Simulation summary

Task: estimate the HSE06 with spin–orbit coupling result for CuAu-ordered CuInS2 in P-4m2.
Answer: S_undoped(600 K) -634 μV/K and S_undoped(900 K) -393 μV/K